rhombohedral Cs2SnTe3O12 (R-3m, #166) by r2SCAN -> principal EFG component V_zz at the Cs site -0.078 ×10²¹ V/m², asymmetry parameter of the electric field gradient at Cs 0.00, Cs quadrupolar coupling constant C_Q (absolute value) 0.0065 MHz, frequency of the uppermost Cs NQR line 0.0014 MHz, principal EFG component V_zz at the Sn site -2.67 ×10²¹ V/m², asymmetry parameter of the electric field gradient at Sn 0.00